1. NiCrO3 in R-3, start: HSE06: DFT (HSE06) HSE06 starting-point band gap for G0W0 1.89 eV
2. orthorhombic iron(II) fluoride (FeF<sub>2</sub>) in Pbca, start: HSE06: DFT (HSE06) HSE06 starting-point band gap for G0W0 3.70 eV
3. tetragonal FeCdF<sub>4</sub> in I4<sub>1</sub>/a, start: HSE06: DFT (HSE06) HSE06 starting-point band gap for G0W0 2.29 eV